LaYAg2 (Fm-3m), (110) surface, 7.8 Å film; r²SCAN (remark: doubtful); density of states within about 0.2 eV of the Fermi level: 1.027 states/eV per atom
RuWO5 (Pmma), (100) surface, 9.6 Å film; GGA-PBEsol; density of states within about 0.2 eV of the Fermi level: 0.405 states/eV per atom
Cd₄HfSc₃ (P4/mmm, tetragonal), in the Sc₃HfZn₄ lattice; r²SCAN (remark: doubtful: the average over energy may be far from the value at the Fermi level itself, and can even change the other way); density of states within about 0.2 eV of the Fermi level: 0.891 states/eV per atom
Ge₂Si₂TaZr (C2/m, monoclinic); SOGGA; density of states within about 0.2 eV of the Fermi level: 0.494 states/eV per atom
Al₃IrNb₂ (P6₃/mmc, hexagonal), (10-10)-oriented surface, 13.4-Å-thick slab; GGA-PBEsol; density of states within about 0.2 eV of the Fermi level: 0.487 states/eV per atom
MoReS₆Ti (P3m1, trigonal); LAK; density of states within about 0.2 eV of the Fermi level: 0.280 states/eV per atom; largest spin moment on one atom: 0.907 μB
AgAl₂Au₂Ca (P-3m1, trigonal); GGA-PBEsol; density of states within about 0.2 eV of the Fermi level: 0.332 states/eV per atom; shear modulus (Hill average): 35.24 GPa; Young's modulus (Hill average): 91.13 GPa; elastic constant C11: 171.3 GPa; elastic constant C12: 74.24 GPa; elastic constant C13: 54.80 GPa
AlMgNi₂ (P4/mmm, tetragonal); DFT-LDA; density of states within about 0.2 eV of the Fermi level: 0.486 states/eV per atom; mean Fermi velocity: 5.128 10⁵ m/s
CuNi₄ (I4/m, tetragonal), (110)-oriented surface, 11.7-Å-thick slab; GGA-PBEsol; density of states within about 0.2 eV of the Fermi level: 1.563 states/eV per atom; spin polarisation near the Fermi level: -76.58 %; largest spin moment on one atom: 0.718 μB
AsAu (Cmcm, orthorhombic), in the AuSb lattice; DFT-LDA; density of states within about 0.2 eV of the Fermi level: 0.441 states/eV per atom; mean Fermi velocity: 5.879 10⁵ m/s
Au₈NbW (P4/m, tetragonal); TM; density of states within about 0.2 eV of the Fermi level: 0.995 states/eV per atom
In₃NSb₂ (I-4m2, tetragonal); AM05; density of states within about 0.2 eV of the Fermi level: 0.286 states/eV per atom
CoCuGe₄Mn₂Y₂ (C222, orthorhombic); MVS; density of states within about 0.2 eV of the Fermi level: 0.416 states/eV per atom; largest spin moment on one atom: 3.687 μB
CuMo (Pmma, orthorhombic); GGA-PBEsol; density of states within about 0.2 eV of the Fermi level: 0.738 states/eV per atom; mean Fermi velocity: 3.775 10⁵ m/s
Rh4Cu2In2BC (I4/mmm); SCAN; density of states within about 0.2 eV of the Fermi level: 0.313 states/eV per atom
CN₃Zr₄ (R-3m, rhombohedral), at p = 9 GPa; r²SCAN+SOC; density of states within about 0.2 eV of the Fermi level: 0.285 states/eV per atom
NTiW (C2/m, monoclinic), in the WMoN lattice; DFT-LDA; density of states within about 0.2 eV of the Fermi level: 0.708 states/eV per atom
Cu₇Ge (Fm-3m, cubic); vdW-DF (remark: doubtful: the k-mesh, or the interpolation on it, may be too coarse); density of states within about 0.2 eV of the Fermi level: 0.267 states/eV per atom
Co₂Mg₂Si (P4/mbm, tetragonal); TASK; density of states within about 0.2 eV of the Fermi level: 0.623 states/eV per atom
AgBa₂Sr (P4/mmm, tetragonal); HSE12s; density of states within about 0.2 eV of the Fermi level: 1.061 states/eV per atom; mean Fermi velocity: 2.230 10⁵ m/s
Cu3AsS4 (P-43m), +2% uniaxial strain along [110]; DFT-LDA; density of states within about 0.2 eV of the Fermi level: 0.332 states/eV per atom
TiTa7 (P4/mmm); GAM; density of states within about 0.2 eV of the Fermi level: 1.502 states/eV per atom
In₄SbSe₃ (I4/mmm, tetragonal), -1% isotropic strain within the (001) plane; r²SCAN; density of states within about 0.2 eV of the Fermi level: 0.361 states/eV per atom; energy relative to the unstrained cell: 1.600 meV/atom; mean in-plane stress, positive in tension: -1.031 GPa
Al₇Co (Fm-3m, cubic); HSE; density of states within about 0.2 eV of the Fermi level: 0.418 states/eV per atom
FeGaMnNi (F-43m, cubic), at p = 10 GPa; SCAN; density of states within about 0.2 eV of the Fermi level: 0.497 states/eV per atom; mean Fermi velocity: 2.253 10⁵ m/s; spin polarisation near the Fermi level: 76.45 %; largest spin moment on one atom: 3.043 μB
Au₂HfIr (P4/mmm, tetragonal); GGA-PBEsol; density of states within about 0.2 eV of the Fermi level: 0.671 states/eV per atom; mean Fermi velocity: 3.436 10⁵ m/s; shear modulus (Hill average): 64.55 GPa; Young's modulus (Hill average): 176.1 GPa; elastic constant C11: 298.5 GPa; elastic constant C12: 177.4 GPa
C₄CrNb₃ (Pm-3m, cubic); WC; density of states within about 0.2 eV of the Fermi level: 0.335 states/eV per atom; spin polarisation near the Fermi level: -1.76 %; largest spin moment on one atom: 2.200 μB
AlCu₃Zn₂ (Cmmm, orthorhombic); HSE; density of states within about 0.2 eV of the Fermi level: 0.165 states/eV per atom
Mn3Sn (Fm-3m), -1.5% uniaxial strain along [001]; r²SCAN+rVV10 (remark: not the ground state); density of states within about 0.2 eV of the Fermi level: 0.776 states/eV per atom; mean Fermi velocity: 3.816 10⁵ m/s; spin polarisation near the Fermi level: -53.78 %; largest spin moment on one atom: 3.921 μB [experiment: unstrained Mn3Sn (phase not stated): ordered moment = 3 μB (for Mn, approximate, non-collinear 120 degree order)]
Ba₂O₆SnTa (P4/mmm, tetragonal); SOGGA; density of states within about 0.2 eV of the Fermi level: 0.104 states/eV per atom
rocksalt titanium carbide (Fm-3m, cubic), uniaxially strained by +2% along [111], zero transverse strain; DFT-LDA; density of states within about 0.2 eV of the Fermi level: 0.157 states/eV per atom; mean Fermi velocity: 5.300 10⁵ m/s; energy relative to the unstrained cell: 6.216 meV/atom; uniaxial stress, positive in tension: 10.29 GPa
NbRu₃ (P6₃/mmc, hexagonal), in the VRu₃ lattice; HSEsol+SOC; density of states within about 0.2 eV of the Fermi level: 0.754 states/eV per atom